First-principles data

Calculations on Cr4CH2(111) surface in #55 with r2SCAN yield a surface energy of 1.81 J/m2.